DFT results

Within PBEsol+DMFT at 600 K with a fixed double counting, paramagnetic, tetragonal LaMn<sub>2</sub>Ge<sub>2</sub> (space group I4/mmm) is found to have a paramagnetic DMFT band gap of 0.0 eV, a max. local √⟨m_z²⟩ (DMFT) of 3.54 μB and a maximum persistent local moment μ<sub>loc</sub> (one Cartesian component, paramagnetic DMFT) of 3.3 μB.